Computed values

| formula | space group | case | theory | remark | result |
|---|---|---|---|---|---|
| shandite Co3InSnS2 | - | - | r²SCAN | - | interband ε2 (0.5 eV) 14; interband ε2 (0.75 eV) 38; interband ε2 (1 eV) 34; interband ε2 (1.25 eV) 20; interband ε2 (1.5 eV) 17; interband ε2 (2 eV) 13 |
| Zr3Pd4Bi2Sb2 | I-42m | - | r²SCAN | - | hole mass (in the ab plane) 0.75 m_e; hole mass (along c) 0.79 m_e |
| Sr4YMg5 | P4/mmm | - | r²SCAN | - | shear modulus 14.8 GPa; Young's modulus 36.7 GPa; Poisson ratio 0.24; density 2.68 g/cm³; hydrostatic bulk modulus 23.8 GPa; universal anisotropy index 2.0 |
| HgBeS2 | I-42d | S on Hg's site | r2SCAN with HSE06 band edges | - | zero phonon line (hole capture at charge -1) 1.73 eV; relaxation energy (hole capture at charge -1) 0.93 eV; mean phonon energy (hole capture at charge -1) 21 meV; lower bound on the Huang Rhys factor (hole capture at charge -1) 43.8; classical barrier to nonradiative capture (hole capture at charge -1) 0.17 eV; emission peak if radiative (hole capture at charge -1) 0.80 eV |
| Sc(H2PO4)3 | R3c | - | r²SCAN | - | hole mass (in the ab plane) 7.5 m_e; hole mass (along c) 11 m_e |
| RbCrSe2 | P-3m1 | - | mBEEF | doubtful: it includes the strain energy of another functional's geometry | formation energy -0.99 eV/atom |
| Ge3SeS2 | P2_1/m | electron carriers | HSE06 + spin-orbit coupling | - | highest power factor over relaxation time (300 K) 19 ×10¹⁰ W/(m K² s); highest power factor over relaxation time (600 K) 52 ×10¹⁰ W/(m K² s) |
| BiSb2Se4 | Cmcm | - | r2SCAN+rVV10 | - | interband ε2 (0.5 eV) 58; interband ε2 (0.75 eV) 31; interband ε2 (1 eV) 20; interband ε2 (1.25 eV) 24; interband ε2 (1.5 eV) 26; interband ε2 (2 eV) 28 |
| La3Ni4Ge4 | Immm | - | r²SCAN | - | bulk modulus 103 GPa |
| LaAu4Al3 | P4/mmm | - | r²SCAN | - | density of states within about 0.2 eV of the Fermi level 0.506 states/eV per atom; shear modulus (Hill average) 29.06 GPa; Young's modulus (Hill average) 79.60 GPa; elastic constant C11 143.0 GPa; elastic constant C12 62.25 GPa; elastic constant C13 87.22 GPa |
| Sr4SbPBr2 | I-4m2 | at 1 GPa | DD-PBE0 | - | calculated smallest direct gap 2.036 eV |
| PtBr2I2 | P-1 | neutral Br vacancy (site 2 of 2), 30-atom cell, from the pure elements | r²SCAN | doubtful: it includes the strain energy of another functional's geometry | formation energy 1.00 eV |